Simulation summary

Within r2SCAN, tetragonal Ir4Zn3Ga (I4/mmm) is found to have an average interband contribution to Im(ε) in the 800–2500 nm range of 12.
monoclinic K2VF5·H2O (C2/c) was studied in HSE06, where its size of the largest magnetic moment inside any vanadium atomic sphere equals 1.52 Bohr magnetons.
Within r2SCAN+U, Na4FeSbO6 (C2) is found to have a volume of 11.4 Å3/atom.
MoPt2-type VNi2 (biaxial ε∥ = -1.6%, (001) plane) was studied in PBEsol, where its frequency of the lowest Γ-point optical mode (negative values denote imaginary frequencies) equals 202.1 cm-1.
the orthorhombic SrSn(111)/tetragonal potassium azide (100) interface, lattice match 2 was studied in r2SCAN+rVV10 (remark: this method failed a lab check: work of separation), where its ideal work of separation (W_sep) equals 0.483 J m-2.
Within r2SCAN, cubic Rb2CuRhCl6 (Fm-3m) is found to have a single-axis rms displacement u_rms (Rb, 298 K) of 0.146 Å, a single-axis rms displacement u_rms (Cu, 298 K) of 0.137 Å, a single-axis rms displacement u_rms (Rh, 298 K) of 0.094 Å and a single-axis rms displacement u_rms (Cl, 298 K) of 0.144 Å.
Within r2SCAN+rVV10, cubic Rb2NaCmBr6 (Fm-3m) is found to have an E_above_hull of 52 meV atom⁻¹, a cohesive energy Ec of 3.56 eV atom⁻¹, a volumetric mass density of 4.29 g/cm³, a total moment μ_tot of 7 μB per formula unit and an E_form (SOC) of -1.965 eV atom⁻¹.
orthorhombic AlGaNAs (Pmm2) (ordering with Pmm2 symmetry, 67% of pairs unlike) was studied in LDA (remark: doubtful: it includes the strain energy of another functional's geometry), where its energy per atom referenced to the Pmm2-ordered phase with 44% unlike pairs equals -4.632 meV atom⁻¹.
Holes in orthorhombic BaIn (Cmcm) was studied in r2SCAN with spin–orbit coupling (remark: The undoped crystal's own electrons and holes change the coefficient by 10 μV/K or more up to 10²¹ per cm³ at 300 K, up to 10²¹ at 600 K and up to 10²¹ at 900 K, and the second set's often at heavier doping and lower temperature too. Those values, of which some even have their sign reversed, hang on the overlap, and on giving electrons and holes the same relaxation time. r2SCAN can close a real gap. HSE06 gives these bands no gap), where its thermoelectric power at room temperature and a carrier density of 1e+18 cm⁻³ equals 6 μV K⁻¹, its thermoelectric power at room temperature and a carrier density of 1e+19 cm⁻³ equals 6 μV K⁻¹, its thermoelectric power at room temperature and a carrier density of 1e+20 cm⁻³ equals 7 μV K⁻¹ and its thermoelectric power at room temperature and a carrier density of 1e+21 cm⁻³ equals -3 μV K⁻¹.
Within HSE06, Ba2YPoO6 (R-3) is found to have a size of the largest magnetic moment inside any oxygen atomic sphere of 0.14 Bohr magnetons and a size of the largest magnetic moment inside any polonium atomic sphere of 0.11 Bohr magnetons.
As measured, unstrained Sr2LuSbO6 (cubic) has a static permittivity of 11.3 (at 1 MHz). monoclinic Sr2LuSbO6 (C2/m) (at the lattice parameters of Sr2LuBiO6) was studied in PBEsol, where its low-frequency dielectric constant equals 27.9.
monoclinic TlLa2NiO6 (P2_1/c) was studied in r2SCAN+U, where its electron effective mass for density of states calculations equals 3.0 m_e, its effective density of states in the conduction band at room temperature equals 1.3e+20 per cm³, its E(next same-spin CB) − E(lowest CB) equals 0.00 eV, its exchange splitting between the conduction band minima of the two spin channels equals 1.15 eV, its effective mass (holes) equals 1.2 m_e and its DOS effective mass m*_DOS (holes) equals 0.97 m_e.
Va_Mg in calcite-type magnesium carbonate (in the growth environment that most promotes this defect) was studied in r2SCAN with HSE06 band edges (remark: further charges may be stable), where its ΔEf(q = -1) with the Fermi energy at the VBM equals 5.39 eV and its ΔEf(q = -2) with the Fermi energy at the VBM equals 8.14 eV.
InGa (P21/m) was studied in r2SCAN, where its K0 equals 49 GPa.
A (11-20)-oriented surface of hexagonal GeC (germanium carbide) (P-6m2) (film 6.4 angstroms in thickness) was studied in r2SCAN+D3(BJ), where its electron work function equals 4.79 eV.
monoclinic Sr2Cu2HfSe5 (C2/m) was studied in HSE06, where its calculated E_gap equals 0.81 eV.
tetragonal Sr2Zn3As2O2 (I4/mmm) was studied in r2SCAN, where its electron polaron coupling constant α equals 0.961, its electron polaron binding energy equals 30 meV, its polaron effective mass m*p (electron) equals 0.29 m_e, its Fröhlich electron-phonon coupling parameter for holes equals 1.55 and its hole polaron binding energy equals 48 meV.
Within r2SCAN, MgCd2O3 (Cc) is found to have a dω/dP of the highest-frequency phonon of 9.6 cm-1/GPa, a Grüneisen parameter of the highest-frequency mode of 2.03, a lowest mode Grüneisen constant from 50 cm-1 upwards of -2.8 and a modulus of volume elasticity of 112 GPa.
monoclinic Na2Tl2IrO6 (C2/m) was studied in r2SCAN, where its average iridium spin moment with its induced spin polarisation included equals 0.99 Bohr magnetons.
Within r2SCAN, a (10-1)-oriented surface of monoclinic Eu2HoTaO6 (P2_1/c) (remark: 4f levels left out) is found to have a surface ionisation energy of 2.29 eV.
trigonal PbAs2O6 (P-31m) was studied in r2SCAN, where its single-axis rms displacement u_rms (Pb, 0 K) equals 0.036 Å, its single-axis rms displacement u_rms (As, 0 K) equals 0.033 Å and its single-axis rms displacement u_rms (O, 0 K) equals 0.053 Å.
Within r2SCAN, L12-ordered Mn3Ir is found to have a K0 of 143 GPa.
Within r2SCAN+rVV10, amorphous Y0.52La0.48Ox (remark: a learned potential made the glass) is found to have a gravimetric density of 5.633 g/cm³, a modulus of elasticity of 91.579 GPa, an average cation CN of 6.090, an average bond distance of 2.360 Å and a ΔEf of -3.718 eV atom⁻¹.
Within r2SCAN, tetragonal Hg2GeSiAs4 (I-4) (+1% uniaxial deformation along [001]) is found to have a cell length a of 5.920 Å, a c of 11.32 Å, a volumetric mass density of 6.706 g/cm³, an average nearest-neighbor distance ⟨dNN⟩ of 2.455 Å, a minimum first-shell distance around Ge of 2.458 Å and a first-shell Ge bond distance (max.) of 2.458 Å.